Simulation summary

formula, space group, functional, result
Ac2LaRb3Te6, C2/m, r2SCAN+rVV10, "electrons per atom (filled shells, Ac 5f) 0.4; band centre from the valence band top (filled shells, Ac 5f) -1.82 eV; electrons per atom (filled shells, Te 5s) 1.7; band centre from the valence band top (filled shells, Te 5s) -9.41 eV; electrons per atom (filled shells, Te 5p) 4.8; band centre from the valence band top (filled shells, Te 5p) -1.06 eV"
Rh9LaSr2, R-3m, DFT-r2SCAN, "electrons per atom (filled shells, La 5d) 2.1; band centre from the Fermi level (filled shells, La 5d) -2.56 eV; electrons per atom (filled shells, La 4f) 0.2; band centre from the Fermi level (filled shells, La 4f) -1.70 eV; electrons per atom (filled shells, Rh 4d) 8.3; band centre from the Fermi level (filled shells, Rh 4d) -2.27 eV"
PtNbTa2, P4_2/mmc, DFT-r2SCAN, "electrons per atom (filled shells, Ta 5d) 4.0; band centre from the Fermi level (filled shells, Ta 5d) -2.61 eV; electrons per atom (filled shells, Nb 4d) 4.3; band centre from the Fermi level (filled shells, Nb 4d) -2.52 eV; electrons per atom (filled shells, Pt 5d) 8.7; band centre from the Fermi level (filled shells, Pt 5d) -4.62 eV"
C14H13NO5, P-1, r2SCAN+rVV10, "electrons per atom (filled shells, C 2p) 2.7; band centre from the valence band top (filled shells, C 2p) -4.49 eV; electrons per atom (filled shells, H 1s) 0.7; band centre from the valence band top (filled shells, H 1s) -5.36 eV; electrons per atom (filled shells, O 2p) 4.6; band centre from the valence band top (filled shells, O 2p) -3.30 eV"
Ba(PF6)Cl, R3m, DFT-r2SCAN, "electrons per atom (filled shells, F 2p) 5.6; band centre from the valence band top (filled shells, F 2p) -4.32 eV"
C8H8Ag2N6O11Zn, P-1, r2SCAN+rVV10, "electrons per atom (filled shells, O 2p) 4.8; band centre from the valence band top (filled shells, O 2p) -4.49 eV; electrons per atom (filled shells, N 2p) 3.2; band centre from the valence band top (filled shells, N 2p) -4.97 eV; electrons per atom (filled shells, H 1s) 0.4; band centre from the valence band top (filled shells, H 1s) -8.40 eV"
Al12Ni6Ca, R-3m, DFT-r2SCAN, "electrons per atom (filled shells, Ni 3d) 8.9; band centre from the Fermi level (filled shells, Ni 3d) -2.68 eV; electrons per atom (filled shells, Al 3p) 2.3; band centre from the Fermi level (filled shells, Al 3p) -3.99 eV"
C17H16ClCuN3O2, P2_1, r2SCAN+rVV10, "electrons per atom (filled shells, C 2p) 2.7; band centre from the valence band top (filled shells, C 2p) -5.35 eV; electrons per atom (filled shells, O 2p) 4.7; band centre from the valence band top (filled shells, O 2p) -4.23 eV; electrons per atom (filled shells, Cl 3p) 5.7; band centre from the valence band top (filled shells, Cl 3p) -1.80 eV"